AgCuGa₂O₄ (P6̄m2), O self-interstitial; r2SCAN with HSE06 band edges; emission width at 300 K (electron capture at charge +1) 0.36 eV
Mg₈B₅N₁₀I (Imma), C-for-N substitution, Wyckoff 16j, x = 0.14, y = 0.12, z = 0.1; r2SCAN with HSE06 band edges; emission width at 300 K (hole capture at charge -1) 0.60 eV
WMoS₄ (P3̄m1), Fe-for-W substitution; r2SCAN+rVV10 with HSE06 band edges (remark: further charges may be stable); emission width at 300 K (electron capture at charge 0) 0.33 eV
Cs₃Pr₂PmS₆ (C2/m), Pm monovacancy; r2SCAN+rVV10 with HSE06 band edges (remark: further charges may be stable); emission width at 300 K (electron capture at charge -2) 0.41 eV
AuAsO₄ (C2/c), Cl-for-O substitution, 8f site, fractional coordinates 0.02, 0.23, 0.07; r2SCAN with HSE06 band edges (remark: further charges may be stable); emission width at 300 K (hole capture at charge 0) 0.57 eV
magnesium cyanamide (R3̄m), Zn-for-Mg substitution; r2SCAN with HSE06 band edges; emission width at 300 K (hole capture at charge -1) 0.55 eV
strontium hafnate (Pnma), Co-for-Hf substitution; r2SCAN with HSE06 band edges; emission width at 300 K (electron capture at charge 0) 0.56 eV
Ba₃Sc₄O₉ (R3̄m), Ba monovacancy, 6c site (0, 0, 0.42); r2SCAN with HSE06 band edges; emission width at 300 K (electron capture at charge -1) 0.54 eV
melilite-type Ba₂ZnGe₂O₇, Al-for-Ge substitution; r2SCAN with HSE06 band edges; emission width at 300 K (electron capture at charge 0) 0.64 eV
Zn₄Te₃Se (P4̄3m), Te monovacancy; r2SCAN+rVV10 with HSE06 band edges; emission width at 300 K (hole capture at charge -2) 0.27 eV
molybdenite (molybdenum disulfide) (P6₃/mmc), K-for-Mo substitution; DD-RSH-CAM; emission width at 300 K (electron capture at charge -1) 0.23 eV
Bi10Mo3O24 (C2), N on O's site, site 4c at 0.18 0.14 0.84; r2SCAN with HSE06 band edges (remark: further charges may be stable); emission width at 300 K (electron capture at charge 0) 0.50 eV
α-alumina, Cr-for-Al substitution; DD-RSH-CAM (remark: further charges may be stable); emission width at 300 K (hole capture at charge -1) 0.92 eV
CaTiTeO₆ (P312), Sb-for-Te substitution; r2SCAN with HSE06 band edges (remark: further charges may be stable); emission width at 300 K (electron capture at charge 0) 0.71 eV
Zn4SeS3 (P-43m), interstitial Se; HSE; emission width at 300 K (electron capture at charge +1) 0.37 eV
lead uranate (Pbcm), H interstitial; r2SCAN with HSE06 band edges; emission width at 300 K (hole capture at charge 0) 0.62 eV